Calculated properties

Calculations on Sr₂PdAl₇ (P4̄m2) with r²SCAN yield an Al–Al nearest-neighbor distance of 2.59 angstrom, a shortest Pd–Al bond length of 2.59 angstrom and a shortest Sr–Al bond length of 3.35 angstrom.
Calculations on MgSn₂S₃ (Pnma) with HSE yield a calculated VBM–CBM gap of 2.08 eV.
With HSE, we obtain for Ba₂Lu₂O₅ (Ima2) a calculated VBM–CBM gap of 3.80 eV.
With r2SCAN shifted to the HSE06 gap, we obtain for BaSbO(BO₃) (Pnma) an absorption threshold for vertical transitions at α = 1 μm⁻¹ of 5.00 eV, a calculated absorption onset relative to the band gap of 0.17 eV, an absorption threshold for vertical transitions at α = 10 μm⁻¹ of 5.07 eV, a direct-transition absorption coefficient α(589 nm) of 0.00 per μm and an ideal solar cell efficiency for a 0.5 μm thick absorber with direct absorption only of 0.0 %.
Calculations on Ba₅La₃Ga₄O₁₆ (P1) with HSE yield a calculated VBM–CBM gap of 0.00 eV.
With r²SCAN, we obtain for Heusler MgNi₂In a volume per atom of 14.3 Å^3/atom.
With r²SCAN, we obtain for Ti₂RuGa₂ (P4/mbm) a DOS at the Fermi level of 0.18 per eV per atom.
Calculations on n-type carriers in AgHgVO₄ (C2) with r2SCAN with spin–orbit coupling yield a thermoelectric power at 600 K and a carrier density of 1e+18 cm⁻³ of -650 μV K⁻¹, a thermoelectric power at 600 K and a carrier density of 1e+19 cm⁻³ of -452 μV K⁻¹, a thermoelectric power at 600 K and a carrier density of 1e+20 cm⁻³ of -260 μV K⁻¹ and a thermoelectric power at 600 K and a carrier density of 1e+21 cm⁻³ of -108 μV K⁻¹.
With dielectric-dependent PBE0, we obtain for a LaO₁.₂₉N₀.₁₄/1L-MoS₂ gate stack (remark: a learned potential made the glass; this method failed its lab check) a calculated Eg of the dielectric of 3.918 eV.
With r2SCAN+U, we obtain for AlCrIrO₆ (P4₂nm) an average Bader volume per Al atom of 3.2 Å3, an average Bader volume per Cr atom of 7.1 Å3, an average Bader volume per Ir atom of 10.9 Å3 and an average Bader volume per O atom of 11.1 Å3.
Calculations on Ba2UPuO6 (I4/m) with r2SCAN+U yield a net magnetization of 0.60 Bohr magnetons per atom.
Calculations on GaCrIrO6 (P42nm) with r2SCAN+U shifted to the HSE06 gap yield a n(0) of 3.91, a high-frequency relative permittivity of 15.3, an index of refraction at 589 nm of 1.40, an optical anisotropy Δn in the long-wavelength limit of 0.014, a birefringence (λ = 589 nm) of 0.788 and an absorption threshold for vertical transitions at α = 1 μm⁻¹ of 0.93 eV.